Ir1 La6 O12 (R$\bar{3}$)
functional: r2SCAN
rms displacement at 298 K (La, c): 0.071 Å
rms displacement at 298 K (La, perpendicular to c): 0.073 Å
rms displacement at 298 K (Ir, c): 0.058 Å
rms displacement at 298 K (Ir, perpendicular to c): 0.061 Å
rms displacement at 298 K (O, c): 0.087 Å
rms displacement at 298 K (O, perpendicular to c): 0.090 Å